Computed values

According to r²SCAN+rVV10, Al11O15N (P1) has a cell volume (27 atoms) of 246.5 Å³.
According to LAK, Ca₃AgMg₂ (#123) has a cell volume (Z = 1) of 179.0 Å³ and a volume per atom of 29.84 Å³.
At the MACE-MPA-0 (machine-learned potential) level, Ta₂ZnSi (#47) shows a cell volume (Z = 1) of 61.68 Å³.
At the DFT (r2SCAN) level, Ni₃GeSe₄ (#38) shows a cell volume (16 atoms) of 315.8 Å³.
At the DFT-PBEsol level, ferroelectric LiTaO₃ shows a cell volume (hexagonal axes) of 315.3 Å³ and a number of formula units Z of 6.
At the r²SCAN+rVV10 level, Ba₂ZrTiS₆ (#156) shows a cell volume of 241.5 Å³ and a number of formula units Z of 1.
According to DFT-PBEsol, In4P2AsSb (I-4) has a cell volume (16 atoms) of 451.2 Å³.
At the DFT (r2SCAN) level, MgMo₃C₃ (#221) shows a cell volume of 79.03 Å³ and a number of atoms in the cell of 7.
According to DFT (r2SCAN), Na₄Ta₃B₈ (#164) has a cell volume (Z = 1) of 198.9 Å³.
According to PET-OMat-S (machine-learned potential), MgAuZn₂Ge (#107) has a cell volume of 183.4 Å³ and a number of atoms in the cell of 10.
According to BEEF-vdW, Ba₂N₂Br (#15) has a cell volume of 519.8 Å³, a number of formula units Z of 4 and a volume per atom of 25.99 Å³.
At the DFT-PBEsol level, TeO₃ (#52) shows a cell volume (16 atoms) of 210.5 Å³.
According to DFT (r2SCAN), Y₂TaIr₂PtSb₃ (#119) has a cell volume of 398.7 Å³ and a number of formula units Z of 2.
According to DFT (LDA), cubic perovskite PbZrO₃ has a cell volume (5 atoms) of 69.68 Å³ and a volume per atom of 13.94 Å³.
According to DFT (LDA), MgPbHg₂Te₄ (#121) has a cell volume of 574.1 Å³, a number of atoms in the cell of 16 and a volume per atom of 35.88 Å³.
At the r²SCAN+rVV10 level, Ti13Se10S16 (P-3m1) shows a cell volume of 788.6 Å³ and a number of formula units Z of 1.
According to r²SCAN+rVV10, Ni₃AgCu₂Al₂ (#47) has a cell volume (Z = 1) of 96.24 Å³ and a volume per atom of 12.03 Å³.
At the PET-OMat (a learned potential that was trained on PBE), at its own relaxed structure and not DFT's level, V₅Ge₃ (#140) shows a cell volume of 446.1 Å³ and a number of atoms in the cell of 32.
According to SevenNet-l3i5 (machine-learned potential), Na2Zn2PSb (P4mm) has a cell volume of 131.4 Å³ and a number of formula units Z of 1.
According to DFT-PBE, CuPt-ordered InGaAs2 (R3m) has a cell volume (hexagonal axes) of 320.3 Å³, a number of formula units Z of 3 and a volume per atom of 26.70 Å³.
At the DFT-PBEsol level, AgAl (#6) shows a cell volume (Z = 4) of 129.4 Å³ and a volume per atom of 16.17 Å³.
According to r²SCAN+rVV10, BiCuPdO₄ (#15) has a cell volume (Z = 4) of 332.1 Å³.
At the hybrid DFT (HSE06) level, Mg₂YPd₃ (#123) shows a cell volume (Z = 1) of 107.2 Å³.
At the AM05 level, RbLi2Sb (R-3m) shows a cell volume (hexagonal axes, Z = 3) of 361.1 Å³.
At the DFT (r2SCAN) level, CaLa₁₂Co₆ (#204) shows a cell volume of 1109 Å³ and a number of formula units Z of 2.
At the PBE+D3(BJ) level, SnPt₂Se₆ (#164) shows a cell volume (9 atoms) of 194.7 Å³ and a volume per atom of 21.63 Å³.
At the DFT-PBEsol level, LaCu₂BiO₂Se₂ (#99) shows a cell volume of 137.2 Å³ and a number of atoms in the cell of 8.
According to DFT-PBEsol, Sc₂GaY₃N₆ (#8) has a cell volume of 308.6 Å³ and a number of atoms in the cell of 24.
At the hybrid DFT (HSE06) level, TaW (#67) shows a cell volume (8 atoms) of 134.5 Å³.
According to DFT (r2SCAN), ordered YSc₀.₅In₀.₅N₂ (#66) has a cell volume of 428.9 Å³ and a number of atoms in the cell of 32.
At the SevenNet-0 (machine-learned potential) level, VW (Cmmm) shows a cell volume of 59.54 Å³ and a number of formula units Z of 2.
At the DFT-PBEsol level, Pb2SeTe (Pmm2) shows a cell volume of 125.1 Å³, a number of formula units Z of 1 and a volume per atom of 31.27 Å³.